We ran HSE on the (110) facet of Fe4CoPt2Ni (space group P4mm, tetragonal) (5.7 Å film) and found that its work function Φ is 4.74 eV.
When a freestanding sheet of Ni3GaTe2 (two layers, parallel, Te over Te) is calculated with r²SCAN+D3(BJ), the work function Φ is 4.37 eV.
When the (130) facet of NiCuAl (space group Cmcm, orthorhombic) (no spin) is calculated with r²SCAN, the work function Φ is 4.39 eV.
We ran r²SCAN on the (101) surface of NbSiAs (space group P4/nmm) (ending in As over Si) and found that its work function Φ is 4.99 eV.
When the (100) facet of Rh3Te4 (space group C2/m, monoclinic) (top layer Te, then Te and Rh) is calculated with r²SCAN, the work function Φ is 5.00 eV.
We ran r²SCAN on the (20-21) facet of ScCuSi (space group P-62m, hexagonal) and found that its work function Φ is 4.05 eV.
When the (112) facet of LaNi2B2C (space group I4/mmm, tetragonal) (top layer B, then LaNi2C) is calculated with r²SCAN, the work function Φ is 3.43 eV.
We ran r²SCAN on the (103) facet of Ag4Cu3F10 (space group I4/mmm, tetragonal) (top layer CuF, then F and Ag) and found that its work function Φ is 6.05 eV.
When the (100) facet of NbFeP (space group Pnma, orthorhombic) (top layer Nb, then Nb) is calculated with r²SCAN, the work function Φ is 3.90 eV.
We ran HSE on a (110)-oriented film of MgSc3In2 (about 8 Å thick, with Ga for the outermost In) and found that its work function Φ is 3.79 eV.
When the (110) facet of BaCaZn (space group P4/mmm, tetragonal) (5.5 Å film) is calculated with GGA-PBEsol, the work function Φ is 2.62 eV.
When the (111) facet of Ru2MnGe (space group Fm-3m, cubic) (top layer Ru, then Mn) is calculated with r²SCAN, the work function Φ is 4.52 eV.
When the (001) facet of Sc3C4 (space group P4/mnc, tetragonal) (top layer 4 Sc, then C) is calculated with r²SCAN, the work function Φ is 2.64 eV.
When the (100) facet of Mg4Ag2In5 (space group P2/m, monoclinic) (top layer In, then In and In) is calculated with r²SCAN, the work function Φ is 4.10 eV.
When the (001) surface of CoAl6 (space group Cmcm) (ending in half a plane of Al over Al) is calculated with r²SCAN, the work function Φ is 4.45 eV.
We ran SG4 on a (110)-oriented film of La2AlSi (about 10 Å thick (on the ordered crystal's own axes)) and found that its work function Φ is 2.67 eV.